[DFT (r2SCAN)] La3Gd5O12 (I212121), (011) surface, ending in GdO2 over O and 2 La and, on the other side, ending in GdO2 over LaGdO2: surface energy averaged over both terminations = 1.08 J/m2, occupied surface-state energy referenced to the valence band top = 0.22 eV, onset of empty surface states below the bulk CB edge = 0.59 eV, directionally averaged mean tensile surface stress f = 0.3 N/m
[DFT (r2SCAN)] MgSc2SnO6 (R3): bulk elastic modulus = 172 GPa
[r2SCAN+rVV10 with HSE06 band edges] C16H17N3O4 (P-1), C vacancy (V_C), 2i site, fractional coordinates 0.45, 0.74, 0.24, in equilibrium with the competing phases the host would decompose into: defect formation energy at the valence band maximum (q = 0) = 0.14 eV
[DFT (r2SCAN)] CaCu6Zn6 (Immm): 3d-projected electron count per Cu site in the occupied bands = 9.8, centre of gravity of the occupied Cu 3d states with respect to the Fermi energy = -3.29 eV, 3d-projected electron count per Zn site in the occupied bands = 10, centre of gravity of the occupied Zn 3d states with respect to the Fermi energy = -7.60 eV
[r2SCAN-L] HfCoNiSi3 (R3m), 8 GPa: DOS near E_F (about ±0.2 eV) = 0.327 states/eV per atom
[DFT (r2SCAN)] Tb2CdS4 (Fd-3m) (remark: 4f moments left out): magnetic moment = 0.00 μ_B/atom
[DFT (r2SCAN)] Mn4Pd5Ag (Pmmm): C44 = 96.4 GPa, C55 = 57.0 GPa, C66 = 95.5 GPa
[hybrid DFT (HSE06)] mullite-type LaMn2O5, (010) slab, top layer 2 O, then La, from the bulk band edges: conduction band minimum below the vacuum level = 4.46 eV
[r2SCAN+D3(BJ)] TiMo3Se5Te3 (Cm), biaxial ε_∥ = +2.25%, (100) plane: unit-cell parameter a = 27.39 Å, unit-cell parameter b = 3.411 Å, c-axis lattice parameter = 6.134 Å, D_calc = 6.606 g/cm³, mean nearest-neighbour distance = 2.593 Å, shortest center-to-vertex distance in the Mo coordination polyhedron = 2.533 Å
[DFT (r2SCAN)] LaAu5Si2 (Immm): imaginary part of the interband dielectric function at 3 eV = 12, imaginary part of the interband dielectric function at 5 eV = 7.5
[DFT (r2SCAN)] MgNi4Zn8 (I4/mmm): main component V_zz of the EFG tensor at Mg = 0.78 ×10²¹ V/m², EFG asymmetry (Mg) = 0.00, Mg quadrupolar coupling constant C_Q (absolute value) = 3.78 MHz, Mg NQR frequency ν_NQR (highest line) = 1.13 MHz, main component V_zz of the EFG tensor at Ni = -3.12 ×10²¹ V/m², EFG asymmetry (Ni) = 0.21
[DFT (r2SCAN)] CaScPt (P4/nmm): ⟨V_Bader⟩(Ca) = 16.5 Å^3, ⟨V_Bader⟩(Sc) = 12.2 Å^3, ⟨V_Bader⟩(Pt) = 45.2 Å^3